{"formula": "CeNbCo7", "sg": "R-3m", "xc": "PBE", "unit-cell volume (hexagonal axes) [Å³]": 718.7, "number of atoms in the cell": 54, "volume per atom [Å³]": 13.31}
{"formula": "WV3", "sg": "Immm, orthorhombic", "xc": "r2SCAN", "unit-cell volume (Z = 2) [Å³]": 111.7}
{"formula": "Ti5C4O", "sg": "R-3m", "xc": "SOGGA", "unit-cell volume (hexagonal axes, Z = 3) [Å³]": 294.5}
{"formula": "Bi4ZnMg5", "sg": "P3m1, trigonal", "xc": "HSE06+D3", "unit-cell volume [Å³]": 253.9, "number of formula units Z": 1}
{"formula": "CoO", "sg": "C2/m, monoclinic", "xc": "r2SCAN+U+rVV10", "unit-cell volume [Å³]": 89.92, "number of formula units Z": 4}
{"formula": "WCa3O6", "sg": "R3, rhombohedral", "xc": "r2SCAN+U", "unit-cell volume (hexagonal axes, 30 atoms) [Å³]": 399.9}
{"formula": "AlReGe", "sg": "P4/nmm, tetragonal", "xc": "r2SCAN", "unit-cell volume (6 atoms) [Å³]": 85.94, "volume per atom [Å³]": 14.32}
{"formula": "PtK2Se2", "sg": "Immm, orthorhombic", "xc": "PET-MAD-S 1.6 (machine-learned potential)", "unit-cell volume (10 atoms) [Å³]": 272.0}
{"formula": "Sn3PdY2", "sg": "Cm, monoclinic", "xc": "r2SCAN+SOC", "unit-cell volume (12 atoms) [Å³]": 290.3}
{"formula": "ScGaN2", "sg": "P3m1, trigonal", "xc": "MACE-MPA-0 (machine-learned potential)", "unit-cell volume [Å³]": 127.0, "number of formula units Z": 3}
{"formula": "AgLiTeBr6", "sg": "R3, rhombohedral", "xc": "HSE06+D3", "unit-cell volume (hexagonal axes, 27 atoms) [Å³]": 799.1, "volume per atom [Å³]": 29.60}
{"formula": "NbTi", "sg": "Cmmm, orthorhombic", "xc": "MACE-MPA-0 (machine-learned potential)", "remark": "doubtful: it relaxed to a cell whose proportions differ from the given one's by over 8%", "unit-cell volume [Å³]": 70.97, "number of atoms in the cell": 4}
{"formula": "WTa2LiB6", "sg": "P-1, triclinic", "xc": "PBE", "unit-cell volume (Z = 2) [Å³]": 192.6, "volume per atom [Å³]": 9.630}
{"formula": "MoGeSi", "sg": "P4/nmm, tetragonal", "xc": "r2SCAN", "unit-cell volume (6 atoms) [Å³]": 89.94}
{"formula": "BeGa2Se4", "sg": "I-4", "xc": "r2SCAN+rVV10", "unit-cell volume (Z = 2) [Å³]": 308.3, "volume per atom [Å³]": 22.02}
{"formula": "Ag2S", "sg": "Cmcm, orthorhombic", "xc": "PET-OMat-S (machine-learned potential)", "unit-cell volume (Z = 4) [Å³]": 273.0}
{"formula": "ZnCuNb2Ti2", "sg": "Pmma, orthorhombic", "xc": "r2SCAN", "unit-cell volume [Å³]": 190.9, "number of atoms in the cell": 12}
{"formula": "C5FeSe5", "sg": "C2/c, monoclinic", "xc": "r2SCAN+rVV10", "unit-cell volume (Z = 4) [Å³]": 1081}
{"formula": "MoWO6", "sg": "R3m, rhombohedral", "xc": "PBEsol", "unit-cell volume (hexagonal axes, 24 atoms) [Å³]": 335.8}
{"formula": "Zn6S2TeSe3", "sg": "P1, triclinic", "xc": "PBEsol", "unit-cell volume (12 atoms) [Å³]": 264.9, "volume per atom [Å³]": 22.08}
{"formula": "HfNbTi2O8", "sg": "Cm", "xc": "PBEsol", "unit-cell volume (Z = 2) [Å³]": 310.9}
{"formula": "Zn2Hg2CdTe5", "sg": "R3m, rhombohedral", "xc": "SevenNet-0 (machine-learned potential)", "unit-cell volume (hexagonal axes) [Å³]": 1010, "number of formula units Z": 3, "volume per atom [Å³]": 33.68}
{"formula": "TiSe", "sg": "P6_3/mmc, hexagonal", "xc": "OFR2", "unit-cell volume (4 atoms) [Å³]": 67.24, "volume per atom [Å³]": 16.81}
{"formula": "Lu2AlSi2", "sg": "Immm", "xc": "PET-OMat-S (machine-learned potential)", "unit-cell volume (10 atoms) [Å³]": 192.5}
{"formula": "AgCo", "sg": "P-6m2, hexagonal", "xc": "PET-OMat-S (machine-learned potential)", "unit-cell volume (Z = 1) [Å³]": 29.10, "volume per atom [Å³]": 14.55}
{"formula": "ZnHgTe2", "sg": "Pmn2_1, orthorhombic", "xc": "rev-vdW-DF2", "unit-cell volume [Å³]": 289.4, "number of formula units Z": 2}
{"formula": "Lu2S3", "sg": "Pnma", "xc": "r2SCAN+D3(BJ)", "unit-cell volume [Å³]": 399.5, "number of atoms in the cell": 20}
{"formula": "PtCs6Sb2", "sg": "R-3m, rhombohedral", "xc": "r2SCAN+rVV10", "unit-cell volume (hexagonal axes) [Å³]": 1181, "number of formula units Z": 3}
{"formula": "AlZn2Au3", "sg": "P-3m1, trigonal", "xc": "r2SCAN", "unit-cell volume [Å³]": 94.44, "number of formula units Z": 1}
{"formula": "CdAg2GeTe4", "sg": "Pc, monoclinic", "xc": "HSE06", "unit-cell volume (Z = 2) [Å³]": 519.7}
{"formula": "CoCr8", "sg": "I4/mmm, tetragonal", "xc": "MEAM (force field)", "unit-cell volume (Z = 2) [Å³]": 211.4}
{"formula": "ZnHg2SnTe4", "sg": "P3m1, trigonal", "xc": "r2SCAN0", "unit-cell volume (8 atoms) [Å³]": 282.4}